First-principles data

According to PBEsol+DMFT, the (110) surface of TaW2Mo (space group P4mm) (4.5 Å film) has a Sommerfeld coefficient γ of 12.460 mJ/(mol K²).
At the PBEsol+DMFT level, the (110) surface of TiIrO4 (space group I41md) (4.6 Å film) shows a Sommerfeld coefficient γ of 25.992 mJ/(mol K²).
At the PBEsol+DMFT level, LaCuO3 (space group Pm-3m) (at 4 GPa) shows a Sommerfeld coefficient γ of 3.285 mJ/(mol K²).
According to PBEsol+DMFT, Ag4TiMg3 (space group P4/mmm) has a Sommerfeld coefficient γ of 15.736 mJ/(mol K²).